Computed values

At the DFT-r2SCAN level, Ag2Ga2MgSr [No. 164] shows a formation energy from the elements of -0.33 eV/atom.

At the DFT-HSE06 level, NbRh [No. 123] (remark: doubtful: it includes the strain energy of another functional's geometry) shows a formation energy from the elements of -0.56 eV/atom.

At the DFT-PBEsol level, H6NaPbRh [No. 216] shows a formation energy from the elements of -0.15 eV/atom.

At the DFT-r2SCAN level, SbZr3 [No. 82] shows a formation energy from the elements of -0.57 eV/atom.

According to DFT-r2SCAN, AlMn4W [No. 216] has a formation energy from the elements of 0.06 eV/atom.

According to DFT-PBEsol, BaAlInPo4 [P422] has a formation energy from the elements of -0.58 eV/atom.

According to DFT-HSE06, Sc6Si2SnZn6 [No. 12] (remark: doubtful: it includes the strain energy of another functional's geometry) has a formation energy from the elements of -0.42 eV/atom.

At the DFT (LDA) level, zirconium triselenide [No. 11] shows a formation energy from the elements of -1.10 eV/atom.